Simulation summary

DFT (PBEsol) run on MnFe4Ni3 (Pmm2, No. 25) (remark: doubtful) finished: net magnetization = 1.05 μ_B/atom
r2SCAN+rVV10 shifted to the HSE06 gap run on C13H12CrO5 (P-1, No. 2) finished: direct-transition absorption onset at α = 1 × 10⁴ cm⁻¹ = 4.20 eV, calculated absorption threshold measured from the band-gap energy = 0.01 eV, direct-transition absorption onset at α = 10 × 10⁴ cm⁻¹ = 4.25 eV, direct absorption coefficient at 589 nm = 0.00 per μm, limiting efficiency of a 0.5-micrometre-thick solar cell based on the direct absorption spectrum = 0.0 %
r2SCAN and r2SCAN+rVV10 run on SnSb2Se5 (P1, No. 1) finished: max. EO coefficient rij = 13.4 pm/V, maximum electro-optic figure of merit n³r = 201 pm/V, largest n³r divided by the dielectric constant along the field = 24.6 pm/V
HSE06 + spin-orbit coupling run on In0.5Ga0.5Sb/In0.0625Al0.4375Ga0.5As0.25Sb0.75 heterojunction (substrate: In0.25Al0.75Sb(001)) finished: conduction band offset Ec(In0.0625Al0.4375Ga0.5As0.25Sb0.75) − Ec(In0.5Ga0.5Sb) = 0.184 eV, valence band offset Ev(In0.5Ga0.5Sb) − Ev(In0.0625Al0.4375Ga0.5As0.25Sb0.75) = 0.187 eV, calculated energy gap of In0.5Ga0.5Sb = 0.271 eV, calculated energy gap of In0.0625Al0.4375Ga0.5As0.25Sb0.75 = 0.642 eV
r2SCAN meta-GGA run on Mg2TiFeRh4 (P4/mmm, No. 123) finished: bulk modulus = 175 GPa
r2SCAN meta-GGA run on PbCuP2O7 (P21/c, No. 14) finished: energy separation to the next valence band of the same spin = 0.01 eV
HSE06+D3(BJ) run on SnTeS4 (P-1, No. 2), +1% biaxial strain parallel to (100) finished: calculated minimum direct band gap = 1.544 eV
r2SCAN+rVV10 with HSE06 band edges run on Rb2AgNbS4 (Fddd, No. 70), H interstitial (H(i)), defect formation energy minimized over growth conditions finished: formation energy at the VBM for charge state +1 = 0.24 eV, formation energy at the VBM for charge state 0 = 2.06 eV, formation energy at the VBM for charge state -1 = 4.14 eV
r2SCAN meta-GGA run on SrCaSn6 (P-6m2, No. 187) finished: worst-axis resistivity scaling figure of merit ρ0 × λ = 25.9 ×10⁻¹⁶ Ω m²
SCAN+rVV10 run on RbCuMnTe2 (I-4m2, No. 119), ε_[001] = -2.4%, uniaxial finished: net magnetization = 1.00 μ_B/atom
r2SCAN+rVV10 run on P-3m1 Pr2O2Se(01-11) on P-43m Cu3NbSe4(100) finished: shortest film–substrate distance = 2.25 angstrom
r2SCAN meta-GGA run on Sr2CuAg3Sn4 (P-4m2, No. 115) finished: density of states at the Fermi energy including spin-orbit interaction = 0.39 per eV per atom